Computed values

formula & space group & method & remark & result \\
\hline
K3VO10S2 & P2_1 & DFT (r2SCAN) & signs depend on the cell's orientation & d14 -7.6 pC/N; d16 -9.4 pC/N; d21 0.3 pC/N; d22 -3.5 pC/N; d23 -0.7 pC/N; d25 1.8 pC/N \\
C4H2N5O6Rb & Pc & r²SCAN+rVV10 and r²SCAN & signs depend on the cell's orientation & d11 4.1 pC/N; d12 -1.5 pC/N; d13 -3.7 pC/N; d15 -1.3 pC/N; d24 19.3 pC/N; d26 -3.3 pC/N \\
CaAsP & C2 & DFT (r2SCAN) & signs depend on the cell's orientation & d34 -1.1 pC/N; d36 -4.8 pC/N \\
TaCu3Se3S & R3m & DFT (r2SCAN) & signs depend on the cell's orientation & d15 3.1 pC/N; d22 1.9 pC/N; d31 1.6 pC/N; d33 -3.8 pC/N \\
PdBaTeO6 & P312 & DFT (r2SCAN) & signs depend on the cell's orientation & d14 -5.0 pC/N; d22 -4.2 pC/N \\
RbBrO3 & R3m & DFT (r2SCAN) & signs depend on the cell's orientation & d15 -20.2 pC/N; d22 3.7 pC/N; d31 2.7 pC/N; d33 -24.1 pC/N \\
CuAg2AsO4 & P1 & DFT (r2SCAN) & signs depend on the cell's orientation & d11 2.5 pC/N; d12 -2.9 pC/N; d13 -1.9 pC/N; d14 16.9 pC/N; d15 -5.9 pC/N; d16 -5.6 pC/N \\
Cs2Hg3I8·H2O & Cm & r²SCAN+rVV10 and r²SCAN & signs depend on the cell's orientation & d31 1.1 pC/N; d32 -4.6 pC/N; d33 7.0 pC/N; d35 0.6 pC/N \\